DFT-PBE run on EuBeSbH (space group P4/nmm, #129) finished: unit cell volume = 144.2 Å³, number of formula units Z = 2
DFT (r2SCAN) run on Cd4S2SeTe (space group I-42m, #121) finished: unit-cell volume (32 atoms) = 913.0 Å³
DFT-PBE run on Sn(SeO3)2 (space group P2_1/c, #14) finished: unit cell volume (18 atoms) = 288.9 Å³
r²SCAN+SOC run on WTaNbAl9 (space group Fmm2) finished: volume of the unit cell = 738.8 Å³, number of formula units Z = 4
HSE06+D3 run on CsCdInTe3 (space group C2/c, #15) (remark: it relaxed far from the starting structure) finished: volume of the unit cell (Z = 16) = 3646 Å³, volume per atom = 37.98 Å³
HSE06+D3(BJ) run on 2H-TaSe2 (space group P63/mmc) finished: volume of the unit cell = 124.1 Å³, number of atoms in the cell = 6, volume per atom = 20.69 Å³
DFT (LDA) run on ilmenite-type ZnTiO3 finished: cell volume (hexagonal axes, Z = 6) = 296.6 Å³
DFT (r2SCAN) run on Ag2InI5 (space group C2, #5) finished: unit-cell volume = 647.2 Å³, number of formula units Z = 2, volume per atom = 40.45 Å³
revPBE+D3(BJ) run on In2PAs (space group P3m1, #156) finished: unit cell volume = 107.3 Å³, number of formula units Z = 1, volume per atom = 26.83 Å³
DFT (r2SCAN) run on SrInAl2As (space group P3m1) finished: conventional cell volume (5 atoms) = 128.8 Å³
DFT (r2SCAN) run on Ba2GeO3 (space group Pnma, #62) finished: unit cell volume (Z = 4) = 442.1 Å³
DFT-PBE run on Ti4CdSnC2 (space group P-6m2, #187) finished: unit cell volume = 120.9 Å³, number of formula units Z = 1
MACE-MPA-0+D3(BJ) (machine-learned potential) run on NiAs-type MgSe finished: conventional cell volume = 80.56 Å³, number of atoms in the cell = 4
r²SCAN+D3(BJ) run on LiCl (space group P6_3mc, #186) finished: unit-cell volume (4 atoms) = 79.69 Å³
PET-OMat-S (machine-learned potential) run on purple plague (AuAl2) finished: unit cell volume = 221.5 Å³, number of atoms in the cell = 12
SevenNet-0+D3(BJ) (machine-learned potential) run on Hg2SiS4 (space group I-42m, #121) finished: cell volume V = 335.8 Å³, number of formula units Z = 2
DFT (r2SCAN) run on Ca3Ge2N2 (space group P2_1/m, #11) finished: unit cell volume = 265.9 Å³, number of formula units Z = 2
hybrid DFT (HSE06) run on CaPb3Cu4As4F4 (space group I4mm, #107) finished: conventional cell volume (Z = 2) = 575.0 Å³, volume per atom = 17.97 Å³
vdW-DF2 run on Ba2YO4 (space group I4/mmm, #139) finished: volume of the unit cell (Z = 2) = 276.2 Å³
HISS run on FeCu4S4 (space group I-42m, #121) finished: volume of the conventional unit cell (18 atoms) = 307.9 Å³, volume per atom = 17.11 Å³
DFT (r2SCAN) run on BiOsO4 (space group Cmcm, #63) finished: cell volume V = 316.3 Å³, number of atoms in the cell = 24, volume per atom = 13.18 Å³
vdW-DF-cx run on Ni2TiIn (space group Fm-3m, #225) finished: cell volume = 221.4 Å³, number of formula units Z = 4
r²SCAN+rVV10 run on Pd2TeI2 (space group Cccm, #66) finished: unit cell volume (20 atoms) = 615.2 Å³, volume per atom = 30.76 Å³
DFT (r2SCAN) run on Nb3CrN4 (space group Imm2, #44) finished: cell volume (Z = 2) = 163.4 Å³
r²SCAN+U+rVV10 run on MoSeF7 (space group P1, #1) finished: volume of the unit cell (Z = 8) = 1046 Å³
MACE-MPA-0 (machine-learned potential) run on K2Li3Br5 (space group C2/m) finished: cell volume = 573.8 Å³, number of formula units Z = 2
DFT (r2SCAN) run on NaYZrS4 (space group Imma, #74) finished: unit cell volume = 700.3 Å³, number of atoms in the cell = 28
DFT-PBE run on WOsB6 (space group Imm2, #44) finished: conventional cell volume (16 atoms) = 137.1 Å³
DFT (r2SCAN) run on LaCoSn3 (space group Cmmm, #65) finished: unit cell volume (20 atoms) = 491.4 Å³
DFT (r2SCAN) run on Pb3Gd8O8 (space group C2/m, #12) finished: unit cell volume = 758.5 Å³, number of atoms in the cell = 38
GAM run on Ba2TiSnO6 (space group P4/mmm, #123) finished: unit-cell volume (10 atoms) = 140.4 Å³
DFT (LDA) run on Co7Ge2Si2 (space group P3m1, #156) finished: unit-cell volume (11 atoms) = 122.0 Å³